DFT results

We ran DFT (r2SCAN) on Cr3 Ni12 W1 in P4/mmm, tetragonal and found that its density of states at the Fermi level with spin-orbit coupling is 0.82 per eV per atom and its cohesive energy E$_{c}$ including the spin-orbit interaction is 4.54 eV atom⁻¹.
When Ba2Cu2SbAs in P-6m2 is calculated with r2SCAN+rVV10, the density of states at the Fermi level with spin-orbit coupling is 0.12 per eV per atom.
We ran DFT (r2SCAN) on Mg4In3Sn2 in P-1 and found that its density of states at the Fermi level with spin-orbit coupling is 0.39 per eV per atom.
We ran DFT (r2SCAN) on Cu1 Mn1 Se5 Sn2 in Cmc2$_{1}$, orthorhombic and found that its density of states at the Fermi level with spin-orbit coupling is 0.43 per eV per atom.
When CuScGeTe3 in Cmcm is calculated with r2SCAN+rVV10, the density of states at the Fermi level with spin-orbit coupling is 0.13 per eV per atom.
When S6 Sn3 Tl2 in C2/m, monoclinic is calculated with r2SCAN+rVV10, the density of states at the Fermi level with spin-orbit coupling is 0.51 per eV per atom.
When K2TaTe3O12 in R-3m is calculated with DFT (r2SCAN), the density of states at the Fermi level with spin-orbit coupling is 0.15 per eV per atom.
When Bi1 Ga3 Pd4 Sr2 in P$\bar{4}$m2, tetragonal is calculated with DFT (r2SCAN), the density of states at the Fermi level with spin-orbit coupling is 0.41 per eV per atom.
We ran r2SCAN+rVV10 on As3 La4 Sb1 in Pmmm, orthorhombic and found that its density of states at the Fermi level with spin-orbit coupling is 0.05 per eV per atom.
We ran DFT (r2SCAN) on Au1 Sc1 Se3 Sr1 in P2$_{1}$/m, monoclinic and found that its density of states at the Fermi level with spin-orbit coupling is 0.006 per eV per atom.
When Ta1 Ti2 W6 in C2/m, monoclinic is calculated with DFT (r2SCAN), the density of states at the Fermi level with spin-orbit coupling is 0.86 per eV per atom and the cohesive energy E$_{c}$ including the spin-orbit interaction is 6.98 eV atom⁻¹.
We ran DFT (r2SCAN) on Ag2 Au1 Zn1 in I4/mmm, tetragonal and found that its density of states at the Fermi level with spin-orbit coupling is 0.27 per eV per atom.